HSE06 + SOC run on monoclinic Ag2GeS3 [Cc] finished: intrinsic conductivity normalised by the relaxation time τ at 900 K = 0.00061 ×10¹⁸ per Ω m s
r²SCAN + SOC run on orthorhombic Bi2Sr4S [Cmce] (remark: The undoped crystal's own electrons and holes change the coefficient by 10 μV/K or more up to 10¹⁸ per cm³ at 900 K, and the second set's often at heavier doping and lower temperature too. Those values hang on the gap, and on giving electrons and holes the same relaxation time. r2SCAN usually makes a gap too narrow. HSE06 gives these bands a gap of 0.62 eV) finished: σ_aa/τ at zero doping and T = 600 K = 0.0034 ×10¹⁸ per Ω m s, σ_aa/τ at zero doping and T = 900 K = 0.050 ×10¹⁸ per Ω m s, undoped conductivity σ along lattice vector b divided by scattering time τ at 600 K = 0.0041 ×10¹⁸ per Ω m s, undoped conductivity σ along lattice vector b divided by scattering time τ at 900 K = 0.058 ×10¹⁸ per Ω m s, undoped electrical conductivity over relaxation time along the c axis at 600 K = 0.0045 ×10¹⁸ per Ω m s, undoped electrical conductivity over relaxation time along the c axis at 900 K = 0.074 ×10¹⁸ per Ω m s